DFT results

* TmTe5 (Cmcm): rev-vdW-DF2 cell volume 833.8 Å³, number of formula units Z 4
* ZnSnN2 (R3m): PBE+D3 cell volume (hexagonal axes, 12 atoms) 165.2 Å³
* Ca2MgY3Te3Se3 (Cm): HSE cell volume (24 atoms) 638.4 Å³, volume per atom 26.60 Å³
* TaRe (Pm-3m): GGA-PBEsol cell volume (2 atoms) 31.91 Å³